{"formula": "Ru₃ZnSi₂", "sg": "No. 123", "xc": "r2SCAN", "unit cell volume (Z = 1) [Å³]": 76.14}
{"formula": "Mg2HgO3", "sg": "P-6m2", "xc": "r2SCAN", "unit cell volume [Å³]": 162.6, "number of atoms in the cell": 12, "volume per atom [Å³]": 13.55}